{"compound": "Cm6ZrO12", "space_group": "R-3", "method": "r²SCAN", "unit cell volume (hexagonal axes) [Å³]": 837.9, "number of atoms in the cell": 57}
{"compound": "SrYZn2Ga2", "space_group": "P-3m1, trigonal", "method": "GGA-PBEsol", "unit cell volume (Z = 1) [Å³]": 130.0}
{"compound": "GdGa3(BO3)4 (gadolinium gallium borate)", "space_group": "R32, rhombohedral", "method": "r²SCAN", "volume of the conventional unit cell (hexagonal axes) [Å³]": 579.6, "number of atoms in the cell": 60}
{"compound": "Ti4Ni5Ag3Al4", "space_group": "P-43m, cubic", "method": "vdW-DF2", "cell volume (Z = 1) [Å³]": 242.6}
{"compound": "ScAgHfSe4", "space_group": "Imma, orthorhombic", "method": "GGA-PBEsol", "unit cell volume [Å³]": 678.7, "number of formula units Z": 4}
{"compound": "LiRe2Al2", "space_group": "I4/mmm", "method": "r2SCAN+rVV10", "unit cell volume (10 atoms) [Å³]": 141.7}
{"compound": "CGe2Si5", "space_group": "I-42m, tetragonal", "method": "HSE", "unit cell volume [Å³]": 281.8, "number of atoms in the cell": 16}
{"compound": "PtAgAu2", "space_group": "P2/m, monoclinic", "method": "EAM (force field)", "cell volume (Z = 3) [Å³]": 195.0, "volume per atom [Å³]": 16.25}